formula & functional & remark & vibrational entropy at 300 K [k_B per atom] & zero-point energy [meV/atom] \\
\hline
a-In$_2$O$_3$–SnO$_2$ (35.1 mol% In$_2$O$_3$, 64.9 mol% SnO$_2$) & r²SCAN+rVV10 & a learned potential made the glass & 2.54 & 64.6 \\
a-Ge$_{47}$Te$_{22}$Se$_{31}$ (at.%) & r²SCAN+rVV10 & a learned potential made the glass & 5.11 & 24.0 \\
amorphous C65B35 at 2.583 g/cm³ & r²SCAN+rVV10 & a learned potential made the glass & 0.707 & 146 \\
a-(HfO$_2$)$_{0.628}$(SiO$_2$)$_{0.309}$(Y$_2$O$_3$)$_{0.064}$ & r²SCAN+rVV10 & a learned potential made the glass & 2.24 & 77.6 \\
a-Ge$_{49}$Sb$_{15}$S$_{36}$ (at.%) & r²SCAN+rVV10 & a learned potential made the glass & 4.25 & 32.7 \\
a-Ge$_{17}$Te$_9$Se$_{74}$ (at.%) & r²SCAN+rVV10 & a learned potential made the glass & 5.14 & 25.9 \\
a-(ZnO)$_{0.539}$(MgO)$_{0.337}$(In$_2$O$_3$)$_{0.067}$(Ga$_2$O$_3$)$_{0.056}$ & r²SCAN+rVV10 & a learned potential made the glass & 2.51 & 63.4 \\
a-(Ga$_2$O$_3$)$_{0.709}$(ZrO$_2$)$_{0.291}$ & r²SCAN+rVV10 & a learned potential made the glass & 2.29 & 70.6 \\
amorphous Ba40B34Si26 oxide & r²SCAN+rVV10 & a learned potential made the glass & 2.48 & 90.3 \\
a-(Y$_2$O$_3$)$_{0.372}$(ZrO$_2$)$_{0.423}$(Lu$_2$O$_3$)$_{0.088}$(TiO$_2$)$_{0.117}$ & r²SCAN+rVV10 & a learned potential made the glass & 2.47 & 63.0 \\
amorphous Si40Al31Hf29 oxynitride with 13% N & r²SCAN+rVV10 & a learned potential made the glass & 1.86 & 90.1 \\
a-(CaO)$_{0.494}$(Al$_2$O$_3$)$_{0.235}$(SiO$_2$)$_{0.272}$ & r²SCAN+rVV10 & a learned potential made the glass & 2.01 & 83.2 \\
a-Al$_{0.3}$Mg$_{0.28}$Si$_{0.27}$Zr$_{0.15}$O$_{0.63}$N$_{0.63}$ & r²SCAN+rVV10 & a learned potential made the glass & 1.71 & 88.9 \\
a-(TiO$_2$)$_{0.883}$(Ta$_2$O$_5$)$_{0.117}$ & r²SCAN+rVV10 & a learned potential made the glass & 2.12 & 74.1 \\
a-HfO$_2$–SiO$_2$ (78 mol% HfO$_2$, 22 mol% SiO$_2$) & r²SCAN+rVV10 & a learned potential made the glass & 2.29 & 75.4 \\
a-C$_{91}$H$_9$ (density 2.639 g/cm³) & r²SCAN+rVV10 & a learned potential made the glass & 0.529 & 182 \\
Fe$_{56}$Nb$_{20}$Ga$_{11}$B$_{13}$ metallic glass (at.%) & DFT-r2SCAN & a learned potential made the glass & 3.39 & 42.5 \\
Co$_{76}$Cr$_{12}$P$_{12}$ metallic glass (at.%) & DFT-r2SCAN & a learned potential made the glass & 3.48 & 38.6 \\
a-(Ta$_2$O$_5$)$_{0.342}$(HfO$_2$)$_{0.658}$ & r²SCAN+rVV10 & a learned potential made the glass & 2.44 & 70.3 \\
a-(In$_2$O$_3$)$_{0.326}$(SnO$_2$)$_{0.485}$(Al$_2$O$_3$)$_{0.189}$ & r²SCAN+rVV10 & a learned potential made the glass & 2.32 & 70.4 \\
a-Si$_{0.61}$Al$_{0.15}$Mg$_{0.13}$B$_{0.11}$O$_{0.76}$N$_{0.65}$ & r²SCAN+rVV10 & a learned potential made the glass & 1.46 & 105 \\
Co$_{59}$Ta$_{20}$Fe$_{15}$B$_6$ metallic glass (at.%) & DFT-r2SCAN & a learned potential made the glass & 3.68 & 37.5 \\
a-SnO$_2$–Ga$_2$O$_3$–In$_2$O$_3$ (84.4 mol% SnO$_2$, 9.8 mol% Ga$_2$O$_3$, 5.8 mol% In$_2$O$_3$) & r²SCAN+rVV10 & a learned potential made the glass & 2.38 & 68.5 \\
a-Ge$_{13}$As$_{38}$Se$_{49}$ (at.%) & r²SCAN+rVV10 & a learned potential made the glass & 4.83 & 27.7 \\